Simulation summary

crystal; space group; method; energy offset between the first and second valence bands [eV]
lead monosulfide (PbS); #139; r2SCAN+rVV10; 0.78
C9H13ClNO2P; #2; r2SCAN+rVV10; 0.10
NaY(CN2)2; #60; r²SCAN; 0.00
KAgCdS2; #13; r2SCAN+rVV10; 0.33
KCa7Si3O12F3; #159; r²SCAN; 0.00